Calculated properties

formula & space group & theory & mean free path of electrons at 300 K in r2SCAN [nm] \\
\hline
Mg$_{2}$AlB$_{6}$ & No. 191 & phonons alone in r2SCAN, at 300 K & 31.3 \\
Ir2BeAl & Fm-3m & phonons alone in r2SCAN, at 300 K & 42.9 \\
LiCa$_{4}$Rh$_{3}$H$_{12}$ & No. 229 & phonons alone in r2SCAN, at 300 K & 31.5 \\
Ti$_{2}$MnBe & No. 225 & phonons alone in r2SCAN, at 300 K & 6.3 \\